Calculations on Fe2Pd5Pt2 (C2/m, No. 12) with r2SCAN yield a unit-cell volume of 262.1 Å³, a number of atoms in the cell of 18 and a volume per atom of 14.56 Å³.